{"formula": "SnSiTe3", "sg": "P-31m", "xc": "r2SCAN+rVV10", "cell volume V (10 atoms) [Å³]": 314.3}
{"formula": "Cs2Sr2PAs", "sg": "P4mm", "xc": "r2SCAN+D3(BJ)", "cell volume V (6 atoms) [Å³]": 236.1, "volume per atom [Å³]": 39.35}
{"formula": "VSeTe", "sg": "C2/m", "xc": "PET-OMat-S (machine-learned potential)", "remark": "doubtful: it relaxed to a cell whose proportions differ from the given one's by over 8%", "cell volume V [Å³]": 320.3, "number of formula units Z": 4}
{"formula": "HfTiAg", "sg": "I4mm", "xc": "PET-MAD-S 1.6 (machine-learned potential)", "cell volume V [Å³]": 113.0, "number of formula units Z": 2}